Calculated properties

| crystal | symmetry | system | theory | result |
|---|---|---|---|---|
| cubic AuTi3N | Pm-3m, cubic | under biaxial strain of +2% in the (001) plane | DFT-HSE06 | lowest optical phonon at the zone centre (negative if imaginary) 129.2 cm⁻¹ |
| cubic MnCaCs2Cl6 | Fm-3m, cubic | - | r2SCAN+U+rVV10 | energy above hull 0.0 meV/atom; density 3.34 g/cm³ |